When WYN3 (No. 161) is calculated with TM, the volume of the unit cell (hexagonal axes, Z = 6) is 365.7 Å³ and the volume per atom is 12.19 Å³.
We ran r2SCAN+rVV10 on Ag3SbSe2S2 (No. 5) and found that its volume of the unit cell is 388.8 Å³ and its number of formula units Z is 2.
When Y6As2Sb3Bi (No. 12) is calculated with DFT-PBEsol, the volume of the unit cell is 653.4 Å³, the number of formula units Z is 2 and the volume per atom is 27.22 Å³.
We ran DFT (LDA) on PdFeTe2 (P-3m1) (remark: doubtful) and found that its volume of the unit cell (Z = 1) is 76.23 Å³.
We ran DFT-HSE06 on Ga4AlP4Sb (Imm2) and found that its volume of the unit cell is 438.7 Å³, its number of formula units Z is 2 and its volume per atom is 21.93 Å³.
When LaLiP2 (No. 11) is calculated with DFT-r2SCAN, the volume of the unit cell is 329.4 Å³ and the number of formula units Z is 4.
We ran DFT-r2SCAN on SnZr2Y (No. 63) and found that its volume of the unit cell (Z = 4) is 411.8 Å³ and its volume per atom is 25.74 Å³.
When FeHfSr2O6 (No. 225) is calculated with DFT-PBEsol, the volume of the unit cell (Z = 4) is 476.6 Å³.
When SnICl (No. 62) is calculated with r2SCAN+rVV10, the volume of the unit cell (12 atoms) is 379.1 Å³.
We ran DFT-PBE on CsCl-type AgCd and found that its volume of the unit cell (Z = 1) is 38.56 Å³ and its volume per atom is 19.28 Å³.
When SnGe2Te3 (No. 123) is calculated with PET-OMat-S (machine-learned potential), the volume of the unit cell (Z = 2) is 349.0 Å³.
When Nb2Se5 (No. 139) is calculated with DFT-PBEsol, the volume of the unit cell (14 atoms) is 546.3 Å³ and the volume per atom is 39.02 Å³.
We ran rMS-RPBEl on BaZrAs2O8 (P-3) and found that its volume of the unit cell (12 atoms) is 203.4 Å³.
When GdRbTe4 (No. 125) is calculated with r2SCAN+rVV10, the volume of the unit cell (12 atoms) is 424.3 Å³.
When Si2SnGe (No. 115) is calculated with PET-OMat-S (machine-learned potential), the volume of the unit cell is 99.47 Å³ and the number of atoms in the cell is 4.
When TiVB4 (P6/mmm) is calculated with DFT-r2SCAN, the volume of the unit cell is 48.72 Å³, the number of atoms in the cell is 6 and the volume per atom is 8.120 Å³.
We ran DFT-r2SCAN on troilite (FeS) and found that its volume of the unit cell (24 atoms) is 361.7 Å³ and its volume per atom is 15.07 Å³.
When AlZnV4C2 (No. 38) is calculated with DFT-PBEsol, the volume of the unit cell (Z = 2) is 186.8 Å³.
When monoclinic GaTlSe2 is calculated with rev-vdW-DF2 (remark: it relaxed far from the starting structure), the volume of the unit cell (64 atoms) is 1812 Å³.
When Ga2InAs2Sb (No. 8) is calculated with SevenNet-l3i5 (machine-learned potential), the volume of the unit cell (Z = 2) is 330.7 Å³ and the volume per atom is 27.56 Å³.
We ran DFT-r2SCAN on chalcopyrite CuGaSe2 (I-42d) and found that its volume of the unit cell (Z = 4) is 348.8 Å³.
When AlCdSbSe (No. 160) is calculated with MACE-MPA-0+D3(BJ) (machine-learned potential), the volume of the unit cell (hexagonal axes, Z = 3) is 342.1 Å³.
We ran HSE12s on MnNb8 (No. 139) and found that its volume of the unit cell (Z = 2) is 307.3 Å³.
When Al4Ag (No. 166) is calculated with DFT-r2SCAN, the volume of the unit cell (hexagonal axes, Z = 3) is 242.9 Å³.
We ran DFT-r2SCAN on Pt4Rh (No. 166) and found that its volume of the unit cell (hexagonal axes) is 225.9 Å³ and its number of atoms in the cell is 15.
When SnSeS (P21/m) is calculated with r2SCAN+rVV10, the volume of the unit cell (Z = 2) is 148.7 Å³.
We ran DFT-r2SCAN on GaZn2Mg2Ca5 (No. 127) and found that its volume of the unit cell (Z = 2) is 567.4 Å³.
When PS2 (No. 5) is calculated with optB88-vdW, the volume of the unit cell (Z = 8) is 550.5 Å³.
We ran DFT-PBEsol on Ag3Co4Ru (No. 1) and found that its volume of the unit cell (8 atoms) is 105.8 Å³.
When SnPtLuLi (No. 216) is calculated with DFT (LDA), the volume of the unit cell (Z = 4) is 274.5 Å³.
When Na2Ag2Al (Immm) is calculated with DFT-PBEsol, the volume of the unit cell (10 atoms) is 226.4 Å³ and the volume per atom is 22.64 Å³.
We ran DFT-r2SCAN on Sc4SeS2 (No. 166) and found that its volume of the unit cell (hexagonal axes) is 415.8 Å³, its number of atoms in the cell is 21 and its volume per atom is 19.80 Å³.